Calculated properties

W2Ta3 (Fmmm), neutral O interstitial, 35-atom cell, Ta-rich; r2SCAN+D3(BJ)-ATM (remark: doubtful: it includes the strain energy of another functional's geometry); formation energy: -3.66 eV
Ga2AlAs2Sb (Imm2), neutral As vacancy (next to 2 Al and 2 Ga), 30-atom cell, from the pure elements; PET-OMAD-S (machine-learned potential); formation energy: 3.19 eV
Ge2Si (Pmn2_1, orthorhombic), neutral Ge vacancy defect (next to 4 Si), Ge-rich environment, 24 atoms per supercell; DFT (r2SCAN) (remark: doubtful); formation energy: 3.00 eV
AlAuO2 (R-3m, rhombohedral), neutral Al-on-Au antisite defect, supercell size: 28 atoms, reference: pure elements; PET-OMat-S (machine-learned potential); formation energy: -1.75 eV
ZrO2 (P42/nmc), neutral Zr vacancy, 24-atom cell, O-rich; rSCAN (remark: doubtful: it includes the strain energy of another functional's geometry); formation energy: 5.62 eV
Cu3PS4 (Pmn2_1, orthorhombic), neutral interstitial H atom, supercell size: 32 atoms, reference: pure elements; DFT (r2SCAN); formation energy: 1.52 eV
AlGaP2 (R3m, rhombohedral), neutral Ga-on-Al antisite defect, supercell size: 28 atoms, reference: pure elements; DFT (PBE); formation energy: 0.42 eV
TiZrHf2O8 (P-42m, tetragonal), neutral native O interstitial, supercell size: 24 atoms, reference: pure elements; DFT (PBEsol) (remark: doubtful); formation energy: 1.95 eV